crystal; space group; functional; result
Hf2NbWC4; Pmmn; DFT-r2SCAN; "cell volume V 183.8 Å³; number of formula units Z 2; volume per atom 11.49 Å³"
Zn4GeSi3Sb8; P-4, tetragonal; DFT-PBE; "conventional cell volume 463.3 Å³; number of formula units Z 1"